Sc2PS (space group P4/mmm, No. 123) by LDA → density of states within about 0.4 eV of the Fermi energy 0.352 states/eV per atom, modulus of rigidity (Hill average) 76.91 GPa, modulus of elasticity (Hill average) 188.7 GPa, Γ-point frequency of the computational cell's topmost phonon branch 360.9 cm⁻¹, Poisson's ratio from the Hill-averaged bulk and shear moduli 0.227, isotropic aggregate V_P 7.668 km/s